Compound  Symmetry  Theory  Result
Au  Fm-3m  PET-OMat-S (machine-learned potential)  unit cell volume 71.76 Å³; number of atoms in the cell 4; volume per atom 17.94 Å³
Ru$_5$GaAl$_7$  I4mm  r2SCAN  unit-cell volume 353.3 Å³; number of atoms in the cell 26
ScTiH$_4$  R$\bar{3}$m  PET-MAD-S 1.6 (machine-learned potential)  unit cell volume (hexagonal axes) 144.8 Å³; number of atoms in the cell 18; volume per atom 8.043 Å³
Ba2Zn2PSbO  Cm  PBEsol  cell volume 321.9 Å³; number of formula units Z 2
NbNi$_4$Ga  P$\bar{1}$  PBEsol  volume of the conventional unit cell 72.23 Å³; number of atoms in the cell 6; volume per atom 12.04 Å³
gallium niobate  C2/m  PET-OMat-S (machine-learned potential)  unit cell volume 313.0 Å³; number of atoms in the cell 24; volume per atom 13.04 Å³
HfTi$_3$MoC$_5$  R3m  r2SCAN  cell volume (hexagonal axes, 30 atoms) 319.3 Å³; volume per atom 10.64 Å³
Cu$_2$SnSeS$_2$  Cmc2$_1$  HSE06  unit-cell volume 514.3 Å³; number of atoms in the cell 24; volume per atom 21.43 Å³
InBr2  C2/m  PBEsol+D4  volume of the conventional unit cell (Z = 4) 402.6 Å³
Ta$_2$MoGa$_2$  P4/mbm  PET-OMAD-S (machine-learned potential)  unit cell volume 157.3 Å³; number of atoms in the cell 10
Ta3NbN4O4  C2  SevenNet-l3i5 (machine-learned potential)  cell volume V 321.9 Å³; number of atoms in the cell 24; volume per atom 13.41 Å³
TaCoAl  Imma  HSE06  conventional cell volume 163.3 Å³; number of atoms in the cell 12; volume per atom 13.61 Å³
KRbCl$_2$F$_2$  Cmcm  mBEEF  unit cell volume 581.9 Å³; number of formula units Z 4
β-cristobalite silica  I$\bar{4}$2d  r2SCAN  unit cell volume 179.0 Å³; number of atoms in the cell 12; volume per atom 14.91 Å³
Mo$_2$GaC MAX phase  -  PET-OMat-S (machine-learned potential)  unit cell volume (Z = 2) 107.6 Å³; volume per atom 13.45 Å³
Fe$_2$BP$_3$O$_{12}$  P6$_3$/m  LAK  unit cell volume 417.2 Å³; number of formula units Z 2